Calculated properties

Ag₂HgI₄ in P2/m / HSE06+D3 / formation energy: -0.29 eV/atom
LaZrAsO in P4/nmm / r²SCAN / absorption of a small sphere in water (400 to 700 nm): 9.4 μm²/μm³ / absorption of a small sphere in water (700 to 1350 nm): 12 μm²/μm³
CrNi₂ in I4/mmm / r²SCAN + SOC / spin magnetisation: 0.19 T
VCuSb in P4/nmm / r²SCAN / field gradient Vzz (V): 0.29 ×10²¹ V/m² / field gradient's asymmetry (V): 0.00 / quadrupole coupling size (V): 0.367 MHz / highest NQR line (V): 0.079 MHz / field gradient Vzz (Cu): -0.87 ×10²¹ V/m² / field gradient's asymmetry (Cu): 0.00
AgMnZrS₄ in Imma / r²SCAN / Neel temperature: 161 K / mean field temperature: 209 K / Curie Weiss temperature: 2.5 K / magnon bandwidth: 38 meV / fastest magnon speed: 12 km/s / slowest magnon speed: 8.3 km/s
ZrNi₂P₂ in P3̄m1 / r²SCAN / mean field temperature: 99 K / Curie Weiss temperature: 70 K / magnon bandwidth: 270 meV
CSe₂ in P4₂/mnm, 1 GPa / r²SCAN0 / calculated band gap: 3.66 eV
K₂Hg₃Br₈ in C2/m / r²SCAN+rVV10 shifted to the HSE06 gap / refractive index at 589 nm (at 32° from a): 1.84 / refractive index at 589 nm (along b): 1.92 / refractive index at 589 nm (at 46° from c): 2.10